According to r²SCAN, Ca$_\text{i}$ in Zr$_{0.3333}$O$_{0.6667}$ glass (avg. over sites) (remark: the same calculation in HSE06 failed its lab check; a learned potential made the glass) has a (2+/+) level relative to the valence band maximum of 3.48 eV and a (+/0) level relative to the valence band maximum of 3.71 eV.
According to r²SCAN, cubic Al3 Si1 [Pm-3m, No. 221] has a calculated VBM–CBM gap of 0.00 eV.
According to r²SCAN, tetragonal Ga1 Pt6 Zr1 [P4/mmm, No. 123] has an interband imaginary permittivity ε″ at 3 eV of 24 and an interband imaginary permittivity ε″ at 5 eV of 9.9.
At the r2SCAN+rVV10 level, orthorhombic Ce1 Cs1 F2 Se1 [Cmcm, No. 63] shows a minimum cerium–fluorine bond distance d$_{min}$ of 2.21 Å, a minimum cesium–fluorine bond distance d$_{min}$ of 3.01 Å and a minimum cerium–selenium bond distance d$_{min}$ of 3.04 Å.
According to r²SCAN, orthorhombic Ba4 In6 O13 [Iba2, No. 45] has an energy above the convex hull of 32 meV per atom, a cohesive energy of 4.78 eV atom⁻¹ and a crystallographic density D$_x$ of 6.61 g/cc.
At the r²SCAN level, orthorhombic Ca1 Ge1 Pd1 [Imm2, No. 44] shows a compression modulus of 83 GPa.
At the r2SCAN+rVV10 level, monoclinic Br8 Ca1 Pb1 Sr2 [P2/m, No. 10] shows an energy above the convex hull of 42 meV per atom, a cohesive energy of 3.76 eV atom⁻¹, a crystallographic density D$_x$ of 4.13 g/cc and a heat of formation with spin-orbit effects included of -1.981 eV atom⁻¹.
At the r2SCAN+U+rVV10 level, VF4 [P21/c] shows a root-mean-square displacement of V along one axis at 298 K of 0.093 Å and a root-mean-square displacement of F along one axis at 298 K of 0.130 Å.
According to r²SCAN, Ag2RhGa [P4/mmm] (remark: metallic, and in good metals electrons carry most of the heat) has a Pugh's ductility index (B/G) of 2.66, a longitudinal sound velocity of 4.57 km/s, a transverse sound velocity of 2.29 km/s, a Debye velocity of 2.57 km/s, a Debye characteristic temperature of 306 K and a minimal lattice thermal conductivity (k$_{min}$) of 0.82 W/m-K.
According to r²SCAN, monoclinic O8 Ti1 Zn4 Zr1 [C2/m, No. 12] has a mean Bader basin volume V$_{Bader}$ of Zn of 9.9 Å³, a mean Bader basin volume V$_{Bader}$ of Zr of 9.8 Å³, a mean Bader basin volume V$_{Bader}$ of Ti of 6.9 Å³ and a mean Bader basin volume V$_{Bader}$ of O of 12.8 Å³.
According to r²SCAN, Cs3Ag2CdF9 [P-3m1] has a total magnetic moment per atom of 0.00 μ_B/atom.
According to r²SCAN, tetragonal Au1 Ga2 Te5 [I4/m, No. 87] has a ΔE$_f$ of -0.16 eV atom⁻¹.
At the r²SCAN level, rhombohedral Al4 As4 Se1 Zn1 [R3m, No. 160] shows a harmonic average of the effective mass of holes over crystal directions of 0.335 m₀, a Voigt–Reuss–Hill shear modulus of 41.73 GPa, a Hill Young's modulus E$_H$ of 105.2 GPa, a second-order elastic constant C$_{11}$ of 137.2 GPa and a second-order elastic constant C$_{12}$ of 45.51 GPa.
At the r²SCAN level, cubic Ga1 Mn1 Ni1 Pt1 [F-43m, No. 216] shows a minimum manganese–nickel bond distance d$_{min}$ of 2.60 Å, a minimum nickel–gallium bond distance d$_{min}$ of 2.60 Å and a minimum platinum–gallium bond distance d$_{min}$ of 2.60 Å.
According to r²SCAN, the tetragonal Pd1 Pt2 Ti2 (100) surface [P4/mbm, No. 127] (7.3 Å thick layer) has an average nearest-neighbour interatomic distance of 2.594 Å, a slab thickness between the outermost nuclei of 5.919 Å and a minimum distance between any two atoms of 2.572 Å.
According to r²SCAN, orthorhombic B4 V1 W3 [Pmm2, No. 25] has a C44 of 246 GPa, a C55 of 221 GPa and a C66 of 278 GPa.
At the r²SCAN level, monoclinic Al4 S2 Se3 [C2/m, No. 12] shows a ΔE$_f$ of -0.82 eV atom⁻¹.
According to r²SCAN, Hf3Zn2 [P4/mmm] has a bare plasma frequency ω$_{pl}$ of 2.74 eV, a v$_F$,rms of 3.32 ×10⁵ m/s, a resistivity–mean free path product (ρλ) of 24.6 ×10⁻¹⁶ Ω m², a min. plasma freq. of 1.25 eV, a maximum Drude plasma frequency of 3.24 eV and a ρλ along the most favorable axis of 18.4 ×10⁻¹⁶ Ω m².
According to r²SCAN, Bi2MgAlO6 [P21/c] has a partial DOS of Bi 6s states at E$_F$ per eV and Bi atom of 0.39, a partial DOS of Bi 6p states at E$_F$ per eV and Bi atom of 0.025, a partial DOS of Al 3p states at E$_F$ per eV and Al atom of 0.016 and a partial DOS of O 2p states at E$_F$ per eV and O atom of 0.51.
At the PBEsol+SOC level, CoPt2 [Immm] (spins up-up-down-down) shows a total magnetic moment per atom of 0.00 μ_B/atom.
According to r2SCAN+U, MgMnF4 [P21/c] has a root-mean-square displacement of magnesium atoms along a at 298 K of 0.082 Å, a root-mean-square displacement of magnesium atoms along b at 298 K of 0.086 Å, a 298 K rms displacement ⟨u_c²⟩^(1/2) of magnesium atoms of 0.084 Å, a root-mean-square displacement of manganese atoms along a at 298 K of 0.093 Å, a root-mean-square displacement of manganese atoms along b at 298 K of 0.092 Å and a 298 K rms displacement ⟨u_c²⟩^(1/2) of manganese atoms of 0.090 Å.
According to r2SCAN+U, triclinic Mn1 O6 Sc2 V1 [P1, No. 1] has a Curie–Weiss temperature of 16 K.
According to r2SCAN+rVV10, C7H12O2 [P21] has a ΔE$_f$ of -0.32 eV atom⁻¹.
At the r²SCAN level, rhombohedral Cs2 Cu3 F12 Sn1 [R-3m, No. 166] shows a total magnetic moment per atom of 0.06 μ_B/atom.
At the r²SCAN level, tetragonal Pt1 Ru3 Y4 [P4/mmm, No. 123] shows a reflectance at a wavelength of 450 nm of 38 %, a reflectance at a wavelength of 550 nm of 45 %, a reflectance at a wavelength of 633 nm of 52 % and a reflectance at a wavelength of 650 nm of 53 %.
At the PET-MAD-S 1.6 (machine-learned potential) level, hexagonal Ca1 Mo1 N2 [P6$_3$/mmc, No. 194] shows a lowest optical phonon frequency at Γ (imaginary shown as negative) of 115.4 1/cm, a mean κ$_{lat}$ (T = 300 K) of 36.15 W/m-K, a κ$_L$ (⊥ c, 300 K) of 44.73 W/m-K, a κ$_L$ along the c axis at room temperature of 18.98 W/m-K and a mean phonon thermal conductivity κ$_{ph}$ at room temperature, excluding phonon-isotope scattering of 43.55 W/m-K.
At the r2SCAN+rVV10 level, triclinic Ca1 Cl8 Pb1 Sn2 [P-1, No. 2] shows a calculated VBM–CBM gap of 3.51 eV.
At the r²SCAN level, hexagonal Ga4 La1 Sr1 [P6/mmm, No. 191] shows a per-atom electron population of the occupied Ga(4p) states of 2.4 and a DOS-weighted average of E − E$_F$ over occupied Ga 4p states of -2.17 eV.
At the r²SCAN level, triclinic B2 Ba1 Ge1 S6 [P1, No. 1] (evaluated at temperature T = 600 K) shows a lattice component of thermal conductivity (κ$_l$) of 1.7 W/m-K, a phonon thermal conductivity of the isotopically pure crystal of 1.7 W/m-K, a κ$_L$ at 100 nm grain size of 1.3 W/m-K, a lattice thermal diffusivity (D$_{lat}$) of 0.86 mm²/s, a constant-volume heat capacity of 1.96 MJ/(m³ K) and a heat-capacity-weighted anharmonic phonon linewidth as a percentage of frequency of 2.7.
At the r2SCAN+rVV10 level, hexagonal B3 Be2 N7 [P-62m, No. 189] shows a ΔE$_f$ of -0.86 eV atom⁻¹.
At the r2SCAN with spin–orbit coupling level, monoclinic As1 Se2 [C2/m, No. 12] (remark: The undoped crystal's own electrons and holes change the coefficient by 10 μV/K or more up to 10¹⁹ per cm³ at 900 K, and the second set's often at heavier doping and lower temperature too. Those values hang on the gap, and on giving electrons and holes the same relaxation time. r2SCAN usually makes a gap too narrow. HSE06 gives these bands a gap of 1.08 eV) shows a S (undoped, 600 K) of -108 uV/K and a S (undoped, 900 K) of -43 uV/K.
At the r²SCAN level, RhPd5Zn6 [Cmmm] shows a volume per atom of 13.8 Å3/atom.